Calculated properties

formula  space group  functional  result
CdZr(AsO4)2  C2/m  r2SCAN meta-GGA  cell volume V 336.2 Å³; number of atoms in the cell 24
TaVFe4  F-43m  r2SCAN meta-GGA  cell volume V (Z = 4) 309.1 Å³